Crystal  Symmetry  Case  Functional  Surface ionization potential [eV]
Al11Se16  P-4m2  (110) surface  DFT-r2SCAN  5.7
Tutton's salt Cs2Fe(SO4)2·6H2O  -  (010) surface, top layer O, then OH, from the bulk band edges  r²SCAN+U  5.1
Cd2HgS2Se  No. 36  (110) surface  r²SCAN+rVV10  6.1
Sr3(AsO4)2 (tristrontium diarsenate)  No. 166  (01-12) surface, top layer O, then Sr, O and As, from the bulk band edges  DFT-r2SCAN  6.7